DFT results

DFT-r2SCAN gives Tl5Nb2S4Br9 in Immm a conventional cell volume of 1197 Å³ and a number of atoms in the cell of 40.
PET-OMat-S (machine-learned potential) predicts that In3 Ni2 in P$\bar{3}$m1 has a conventional cell volume (Z = 1) of 90.91 Å³.
DFT-r2SCAN gives Hg1 In2 K2 O5 in P$\bar{1}$ a cell volume of 308.8 Å³, a number of atoms in the cell of 20 and a volume per atom of 15.44 Å³.
DFT-r2SCAN gives Cs3 Ge1 S3 Te1 in C2/m a unit cell volume of 1335 Å³ and a number of atoms in the cell of 32.
DFT-PBEsol gives Ge1 Li4 Mg2 O8 Si1 in Pm a unit cell volume of 167.5 Å³, a number of formula units Z of 1 and a volume per atom of 10.47 Å³.
vdW-DF2 gives Ba5Ta4O15 in P-3m1 a unit cell volume of 370.8 Å³, a number of formula units Z of 1 and a volume per atom of 15.45 Å³.
SevenNet-l3i5 (machine-learned potential) gives Au6 Ce2 Ge6 Sr1 in Fmmm a cell volume V of 1283 Å³ and a number of formula units Z of 4.
RPBE gives Al2 Ni1 in P$\bar{3}$m1 a cell volume of 42.55 Å³ and a number of atoms in the cell of 3.
DFT-PBE predicts that Mn1 O6 V2 in I4$_1$22 has a cell volume V of 1314 Å³ and a number of formula units Z of 4.
r2SCAN+rVV10 gives Al3 S6 Y1 in P2 a conventional cell volume (80 atoms) of 1762 Å³ and a volume per atom of 22.03 Å³.
PET-OMat-S (machine-learned potential) predicts that Al2 In2 N1 P3 in Cm has a volume of the unit cell (16 atoms) of 326.5 Å³.
r2SCAN+rVV10 predicts that As2 O6 Sr1 in P$\bar{3}$1m has a volume of the unit cell (Z = 1) of 111.1 Å³.
r2SCAN+rVV10 gives Ca6PtI10 in P-1 a unit cell volume of 652.3 Å³ and a number of formula units Z of 1.
DFT-r2SCAN predicts that SrCuIn5 in Cmcm has a unit cell volume of 721.3 Å³ and a number of atoms in the cell of 28.
DFT-PBEsol predicts that ordered Ba$_{0.5}$Ca$_{0.5}$HfO$_3$ in Pm has a unit-cell volume (10 atoms) of 140.9 Å³.
DFT-PBE gives wurtzite BP a cell volume (Z = 2) of 46.98 Å³ and a volume per atom of 11.74 Å³.
DFT-r2SCAN gives Bi8VSi7O28 in P1 a volume of the conventional unit cell (44 atoms) of 617.3 Å³.
DFT-r2SCAN gives In1 O4 V1 in P3$_1$21 a unit-cell volume of 300.2 Å³ and a number of atoms in the cell of 18.
DFT-r2SCAN gives mayenite electride (Ca$_6$Al$_7$O$_{16}$) a unit cell volume of 1726 Å³, a number of atoms in the cell of 116 and a volume per atom of 14.88 Å³.
r2SCAN+rVV10 predicts that As5 Rh3 W1 in P$\bar{6}$m2 has a unit cell volume (9 atoms) of 162.4 Å³ and a volume per atom of 18.04 Å³.
GFN1-xTB (tight binding) predicts that wurtzite SiGe has a unit cell volume of 92.64 Å³ and a number of formula units Z of 2.
DFT-r2SCAN gives Co2 O3 in C2/m a unit cell volume (20 atoms) of 192.4 Å³.
DFT-r2SCAN gives Ta3 W5 in R32 a unit cell volume (hexagonal axes, Z = 3) of 406.2 Å³.
DFT-PBEsol predicts that Ge1 Si3 W2 in Amm2 has a unit cell volume of 165.5 Å³, a number of formula units Z of 2 and a volume per atom of 13.79 Å³.